Simulation summary

Compound & Symmetry & Method & Conventional cell volume (4 atoms) [Å³] & Volume per atom [Å³] \\
\hline
orthorhombic WGa$_{3}$ & Pmm2 & MACE-MPA-0 (machine-learned potential) & 62.86 & 15.72 \\